Simulation summary

Q: What does DFT-HSE06 give for Ba$_{8}$O(O$_{2}$)$_{7}$ [C2/m]?
A: The volume is 17.1 Å³/atom.

Q: What does DFT-r2SCAN give for Rb$_{2}$CeAc$_{2}$O$_{6}$ [C2/m]?
A: The energy above hull is 67 meV/atom, the cohesive energy is 5.66 eV/atom, the density is 5.85 g/cm³ and the formation energy with spin-orbit coupling is -2.969 eV/atom.

Q: What does r²SCAN0 give for AgAsSe$_{2}$ [R-3m]?
A: The calculated least direct gap is 1.84 eV.
Measurements on AgAsSe2 (rocksalt (B1), Fm-3m) find a band gap of 0.9 eV.

Q: What does DFT-PBEsol give for Cs5AuI4 [I4/mmm]?
A: The calculated band gap is 2.87 eV.

Q: What does r²SCAN shifted to the HSE06 gap give for K$_{4}$Ru$_{2}$OF$_{10}$ [I4/mmm]?
A: The refractive index at 589 nm (across c) is 1.56 and the refractive index at 589 nm (along c) is 4.30.

Task: estimate the r²SCAN+U+rVV10 shifted to the HSE06 gap result for Rb$_{3}$V$_{2}$Cl$_{9}$ [P6$_{3}$/mmc].
Answer: refractive index at 589 nm (across c) 1.82 and refractive index at 589 nm (along c) 1.83

Task: estimate the DFT-r2SCAN result for FeBeSi [I4mm].
Answer: electron mass (in the ab plane) 1.6 m_e and electron mass (along c) 1.4 m_e

Task: estimate the DFT-r2SCAN result for CsSeF$_{6}$ [R-3m].
Answer: field gradient Vzz (Cs) 1.38 ×10²¹ V/m², field gradient's asymmetry (Cs) 0.00, quadrupole coupling size (Cs) 0.114 MHz, highest NQR line (Cs) 0.024 MHz, field gradient Vzz (Se) -0.22 ×10²¹ V/m² and field gradient's asymmetry (Se) 0.00

Q: What does DFT-PBEsol give for a Ga atom occupying a Si lattice site (next to 2 Hf, 2 Mo and 2 Pt) in HfMoPt$_{4}$Si$_{6}$ [Pm] (sublattice concentration 1/12)?
A: The substitution energy is 0.75 eV.

Task: estimate the DFT-r2SCAN result for MnRh$_{4}$Al$_{5}$ [P4/mmm].
Answer: volume 13.3 Å³/atom

Task: estimate the DFT-r2SCAN result for SrCrO$_{4}$ [P2$_{1}$/c].
Answer: energy above hull 0.0 meV/atom, cohesive energy 5.33 eV/atom and density 3.94 g/cm³
As measured, it has a density of 3.895 g/cm³ (monoclinic, 288 K).

Q: What does r²SCAN with HSE06 band edges give for Te on Sb's site in Zr2Pt2GaSb [I-42d] (in the growth that favours it most)?
A: The formation energy with Fermi level in mid gap is 0.33 eV.